Calculated properties

HfNbN2 (space group P-6m2) | PET-OMat-S (machine-learned potential) | unit cell volume 45.90 Å³ | number of atoms in the cell 4